{"compound": "TcIr₂", "space_group": "P2/m", "method": "DFT-r2SCAN", "total magnetic moment per formula unit [μB]": 0.00}
{"compound": "Zr₃P", "space_group": "Cmcm", "method": "DFT-r2SCAN", "total magnetic moment per formula unit [μB]": 0.00}
{"compound": "Sc₂GaTe", "space_group": "P6₃/mmc", "method": "DFT-r2SCAN", "total magnetic moment per formula unit [μB]": 0.00}
{"compound": "Cd₁₅Zn₁₆HfSiTe₃₁", "space_group": "Cm", "method": "DFT-r2SCAN", "total magnetic moment per formula unit [μB]": 0.00}
{"compound": "CaTiTeO₆", "space_group": "P2₁", "method": "DFT-r2SCAN", "total magnetic moment per formula unit [μB]": 0.00}
{"compound": "Cr5Pt", "space_group": "Cmmm", "method": "AM05", "remark": "doubtful; another spin order may be lower", "total magnetic moment per formula unit [μB]": 3.11}
{"compound": "BeSiAs₂", "space_group": "Pca2₁", "method": "r2SCAN+rVV10", "total magnetic moment per formula unit [μB]": 0.00}
{"compound": "spinel MnSc₂Se₄", "method": "DFT-r2SCAN", "total magnetic moment per formula unit [μB]": 0.00}
{"compound": "Ca2As2O5", "space_group": "Pnma", "method": "DFT-r2SCAN", "total magnetic moment per formula unit [μB]": 0.00}
{"compound": "Sr3Cd2Sb2F4", "space_group": "I4/mmm", "method": "r2SCAN+rVV10", "total magnetic moment per formula unit [μB]": 0.00}
{"compound": "V₂CSe₂", "space_group": "P-3m1", "method": "r2SCAN+rVV10", "total magnetic moment per formula unit [μB]": 0.00}
{"compound": "RuCo", "space_group": "R-3m", "method": "DFT-r2SCAN", "total magnetic moment per formula unit [μB]": 0.00}
{"compound": "LuCu₃S₃", "space_group": "R-3", "method": "DFT-r2SCAN", "total magnetic moment per formula unit [μB]": 0.00}
{"compound": "monoclinic vanadium ditelluride", "space_group": "C2/m", "method": "DFT (LDA)", "total magnetic moment per formula unit [μB]": 0.09}
{"compound": "TiMnCoGa", "space_group": "Pmmm", "method": "DFT-r2SCAN", "total magnetic moment per formula unit [μB]": 0.00}
{"compound": "Al₃BO₆", "space_group": "P-1", "method": "DFT-r2SCAN", "total magnetic moment per formula unit [μB]": 0.00}